{"formula": "zinc-blende CdTe", "case": "sulfur diffusing interstitially, charge state 0", "xc": "DFT-HSE06", "remark": "The final single points moved r2SCAN's barrier by +0.14 eV, so it depends on the k-points, or on which electronic state a run finds; this method missed its lab check", "3D migration barrier [eV]": 0.41}
{"formula": "monoclinic HfO2", "sg": "P2_1/c, monoclinic", "case": "silver diffusing interstitially, charge state +2, unpaired electrons: 1", "xc": "DFT-HSE06", "migration barrier in the (1 0 0) plane [eV]": 2.85}
{"formula": "rock-salt TaC", "sg": "Fm-3m, cubic", "case": "vacancy-mediated silver diffusion on the tantalum sublattice", "xc": "DFT-r2SCAN", "remark": "The lowest form has the vacancy as far from the guest as the definition allows, so they may repel, and be kept together only by the definition", "3D migration barrier [eV]": 4.59, "highest TS energy among impurity hops [eV]": 0.68}
{"formula": "tetradymite (Bi2Te2S)", "sg": "R-3m, rhombohedral", "case": "bismuth vacancy diffusion, ion charge: 3, path: the easiest", "xc": "HSE06 on a learned potential's paths", "barrier height for migration [eV]": 1.34}
{"formula": "3C-SiC", "sg": "F-43m, cubic", "case": "silver diffusing interstitially, charge state +1", "xc": "DFT-r2SCAN", "3D migration barrier [eV]": 1.06}
{"formula": "BAs", "case": "Si migration by the interstitial mechanism, zinc-blende, charge 0", "xc": "RPA+ on r2SCAN's orbitals", "remark": "this method missed its lab check", "3D migration barrier [eV]": 1.94}
{"formula": "diamond-cubic Si", "case": "nickel diffusing interstitially, charge state 0", "xc": "RPA+ on r2SCAN's orbitals", "3D migration barrier [eV]": 0.10}
{"formula": "diamond-cubic C", "case": "nitrogen diffusing interstitially, charge state 0, unpaired electrons: 1", "xc": "RPA+ on HSE06's orbitals", "remark": "The program warned of lost_moment", "3D migration barrier [eV]": 1.83}
{"formula": "wurtzite AlN", "sg": "P6_3mc, hexagonal", "case": "beryllium diffusing interstitially, charge state +2", "xc": "DFT-HSE06", "remark": "The lowest form's or the saddle's largest moves, in the smaller cell and then in HSE06, add up to over 0.8 Å, so HSE06's value is less sure", "migration barrier in the (0 0 1) plane [eV]": 0.92}
{"formula": "rock-salt MgO", "sg": "Fm-3m, cubic", "case": "arsenic diffusing interstitially, charge state -1", "xc": "DFT-r2SCAN", "3D migration barrier [eV]": 1.04}
{"formula": "anatase TiO2", "case": "vacancy-mediated chlorine diffusion on the oxygen sublattice, charge state +3", "xc": "RPA+ on r2SCAN's orbitals", "remark": "The r2SCAN search in 96 sites also met a path whose top is at only about 1.5 eV; this method missed its lab check", "3D migration barrier [eV]": 1.72}